DFT results

r2SCAN run on NaSb in Pnma finished: net moment per formula unit = 0.00 μB